Computed values

formula & symmetry & system & functional & result \\
\hline
Si$_{0.4375}$Ge$_{0.46875}$Sn$_{0.09375}$/Ge heterojunction, (001) orientation, at the in-plane lattice constant of Ge & - & - & HSE06 with spin–orbit coupling & valence-band offset (Si$_{0.4375}$Ge$_{0.46875}$Sn$_{0.09375}$ minus Ge) -0.243 eV; computed band gap E$_g$ of Si$_{0.4375}$Ge$_{0.46875}$Sn$_{0.09375}$ 0.820 eV; computed band gap E$_g$ of Ge 0.716 eV \\
PbTcCl$_6$ & C2/m & - & r2SCAN+rVV10 & electron effective mass along a direction 4° from the reciprocal axis c* 3.9 mₑ; electron effective mass along [010] 6.1 mₑ; electron effective mass m$_e$* at 4° from a 15 mₑ \\
C$_{36}$H$_{28}$N$_2$NiO$_2$ & P$\bar{1}$ & - & r2SCAN+rVV10 & shortest H–C distance 1.08 Å; shortest C–O distance 1.29 Å; shortest N–C distance 1.31 Å; first-neighbor distance r(C–C) 1.36 Å; shortest Ni–O distance 1.82 Å \\
FeTa2F12 & P-1 & - & r2SCAN+U+rVV10 & in-plane m$_e$* 14 mₑ; m*$_{DOS}$ (electrons) 7.8 mₑ; effective density of states in the conduction band at 300 K 5.4e+20 per cm³; energy offset of the next same-spin conduction band 0.01 eV; energy of the opposite-spin conduction band minimum above the CBM 0.11 eV; effective mass of a hole (m*$_h$) 44 mₑ \\
Cu$_5$Al$_4$ & I4/mmm & - & r2SCAN meta-GGA & mean density of states in a window of roughly ±0.2 eV centred on E$_F$ 0.300 states/eV per atom \\
Nb2C & P-3m1 & at 300 K & r2SCAN meta-GGA & frequency below which phonons contribute 50% of κ$_L$ 165 cm-1; frequency below which phonons contribute 90% of κ$_L$ 222 cm-1 \\
KSbPo$_2$ & C2/c & - & r2SCAN+rVV10 & energy above the hull (EAH) 48 meV/atom; atomization energy per atom 2.58 eV atom⁻¹; ρ 5.91 g/cm3; formation energy with SOC -0.383 eV atom⁻¹ \\
Tl$_2$Co$_3$Cl$_8$ & C2/m & - & r2SCAN+U+rVV10 shifted to the HSE06 gap & long-wavelength refractive index 1.90; high-frequency dielectric constant 3.61; n(589 nm) 1.95; double refraction at long wavelengths 0.056; birefringence at 589 nm 0.065; V$_d$ 26 \\